| crystal | symmetry | method | unit-cell volume (Z = 1) [Å³] |
|---|---|---|---|
| AgMo3 | P4/mmm | DFT (PBEsol) | 62.94 |